- Cs2 Te2 (Pbam): HSE06 hybrid DFT calculated E_g 1.83 eV
- In4 Ni1 Pd2 Sr1 (R-3m): r2SCAN meta-GGA ε_2^inter(0.5 eV) 47, ε_2^inter(0.75 eV) 41, ε_2^inter(1 eV) 23, ε_2^inter(1.25 eV) 18, ε_2^inter(1.5 eV) 14, ε_2^inter(2 eV) 12
- Zr2AlGe3 (Amm2): r2SCAN meta-GGA mean imaginary dielectric constant ε₂ due to interband transitions at wavelengths of 800 to 2500 nm 28
- Bi2 Sb1 Zr4 (I-42d): r2SCAN meta-GGA magnitude of C_Q(Bi) 98.5 MHz, highest pure quadrupole resonance frequency of bismuth 15.3 MHz, Sb-site V_zz 5.69 ×10²¹ V/m², electric field gradient asymmetry η at the antimony nucleus 0.00, magnitude of C_Q(Sb) 74.7 MHz, highest pure quadrupole resonance frequency of antimony 22.4 MHz
- ilmenite AgSbO3 (R-3): r2SCAN meta-GGA (remark: without LO-TO splitting) ω_max(Γ) 642 cm^-1
- La1 Sn2 Te4 (Cmcm): r2SCAN+rVV10 ε_2^inter(0.5 eV) 10, ε_2^inter(0.75 eV) 4.0, ε_2^inter(1 eV) 2.5, ε_2^inter(1.25 eV) 4.6, ε_2^inter(1.5 eV) 6.7, ε_2^inter(2 eV) 20
- Fe1 Hf1 Mn1 Ta1 (P4mm): r2SCAN meta-GGA Fe-site V_zz -0.64 ×10²¹ V/m², electric field gradient asymmetry η at the iron nucleus 0.00
- Pd3RuSi8 (Pm-3m): HSE06 hybrid DFT formation energy per atom -0.33 eV per atom
- Zr2Rh3Cu (P-3m1): r2SCAN meta-GGA bulk modulus B 188 GPa
- ordered BeSiAs1.5P0.5 (C2), Be vacancy (VBe), Δμ at the growth limit of lowest defect ΔH_f: r2SCAN with HSE06 band edges (remark: further charges may be stable) formation energy at the VBM for charge state +2 2.29 eV, formation energy at the VBM for charge state 0 2.48 eV, formation energy at the VBM for charge state -1 2.82 eV, formation energy at the VBM for charge state -2 3.55 eV
- Ge2 In1 Ni9 (P4/mmm): r2SCAN meta-GGA (remark: metallic, and in good metals electrons carry most of the heat) ratio of bulk to shear moduli (K/G) 2.28, longitudinal elastic wave velocity (v_l) 5.76 km s⁻¹, speed of sound (transverse waves) 3.03 km s⁻¹, average speed of sound 3.39 km s⁻¹, Debye temperature T_D 447 K, theoretical minimum κ_L 1.3 W/(m K)
- alpha-Eu2GeS4: r2SCAN and HSE06 electronic contribution to the dielectric constant 5.13, ε_ion 6.03, refractive index 2.26, birefringence Δn 0.042, electronic zero-frequency reflectivity R(0) 0.150, clamped-ion polarisability 23.8 Å³ per formula unit
- Fe1 In1 O1 (P4/mmm): r2SCAN+rVV10 unscreened Drude plasma frequency ħω_p 5.29 eV, lowest plasmon energy ħω_pl 9.99 eV, plasmonic quality factor −ε_1/ε_2 at 633 nm 0.72, solar absorptance at zero transmittance 31 %, visible light transmittance of a 10 nm film 34 %, mean imaginary dielectric constant ε₂ due to interband transitions at wavelengths of 800 to 2500 nm 26
- CrSO4·3H2O (Cc): r2SCAN+U chromium phonon band centre 217 cm^-1, hydrogen phonon band centre 1686 cm^-1, sulfur phonon band centre 676 cm^-1, oxygen phonon band centre 465 cm^-1
- In1 S4 Sc2 (C2/m): r2SCAN meta-GGA formation energy per atom -1.72 eV per atom
- Li3 Sb1 Se3 (R3c): r2SCAN meta-GGA electron DOS effective mass 1.5 m_0, effective conduction band density of states (300 K) 4.6e+19 per cm³, energy difference between the first and second conduction bands 0.16 eV, hole effective mass 1.5 m_0, valence band DOS mass 5.1 m_0, effective density of states for holes at T = 300 K 2.9e+20 per cm³
- La2Au3Zn4Ga (P-4m2): r2SCAN meta-GGA ε_2^inter(3 eV) 9.6, ε_2^inter(5 eV) 8.0
- Mg3BN3 (P63/mmc): derived from diffusion Monte Carlo on cohesion (with LDA's fixed nodes) and from the RPA on formation and cohesion (on r2SCAN's orbitals) RPA underestimate of E_coh 0.19 eV per atom
- HgMn4S8 (P-1): r2SCAN+rVV10 calculated energy gap including spin-orbit interaction 0.00 eV
- Cd1 O6 Re1 Sr2 (Fm-3m): r2SCAN+D3(BJ) magnetization M 0.10 μB/atom
- Ga1 Pt4 Sr2 Zn3 (P-4m2): r2SCAN meta-GGA ε_2^inter(0.5 eV) 59, ε_2^inter(0.75 eV) 43, ε_2^inter(1 eV) 36, ε_2^inter(1.25 eV) 32, ε_2^inter(1.5 eV) 26, ε_2^inter(2 eV) 18
- BaLaCuSe3 (Pnma): r2SCAN+rVV10 (remark: without LO-TO splitting) ω_max(Γ) 196 cm^-1
- NbRhCoNi3 (R3m): PBEsol+DMFT (remark: not the ground state) max. long-lived d moment (PM state) 0.701 Bohr magnetons, max. d-shell μ_inst 1.749 Bohr magnetons, mass enhancement factor 1.698
- HgS (R3m): r2SCAN meta-GGA minimum optical phonon frequency ω_min at the Γ point (imaginary modes negative) 21.55 cm^-1
- Ga2 In2 Sn1 (C2/m), Mössbauer hyperfine parameters of 119Sn: r2SCAN meta-GGA Sn isomer shift relative to CaSnO3 or SnO2 2.39 mm/s, Sn quadrupole splitting 0.64 mm/s, Sn-site V_zz -7.54 ×10²¹ V/m², electric field gradient asymmetry η at the tin nucleus 0.33
- Co2 F8 Fe1 Na1 (Cmmm): HSE06 hybrid DFT calculated E_g 2.88 eV
- Se1 Te1 W1 (C2/m): r2SCAN+D4 bulk modulus B 42 GPa
- YSe2 (P21/c), electrons: HSE06+SOC maximum PF/τ at 600 K with a Seebeck coefficient of at least 100 μV/K in magnitude 7.9 ×10¹⁰ W/(m K² s), maximum PF/τ at 900 K with a Seebeck coefficient of at least 100 μV/K in magnitude 13 ×10¹⁰ W/(m K² s)
- Cr1 Fe2 Mn5 (I4/mmm), neutral Cr vacancy (VCr), simulation box of 32 atoms: PBEsol+DMFT max. long-lived d moment (PM state) 3.278 Bohr magnetons, max. d-shell μ_inst 3.518 Bohr magnetons
- lithium bromide (100) on a KNdTe2(0001) substrate, lattice match 2: r2SCAN+rVV10 with HSE06 band edges (remark: 4f levels left out) VBM of the film relative to the substrate -4.52 eV, CBM of the film relative to the substrate 0.0275 eV
- Al0.3125Ga0.6875Sb/Al0.4375Ga0.5625Sb heterojunction (substrate: Al0.4375Ga0.5625Sb(001)): HSE06+SOC CBM of the second layer relative to the first layer 0.115 eV, VBM of the first layer relative to the second layer 0.061 eV, calculated energy gap of the first layer 0.949 eV, calculated energy gap of the second layer 1.125 eV
- Cd1 Hf1 O3 (Pnma): r2SCAN meta-GGA atomic volume 12.4 A^3/atom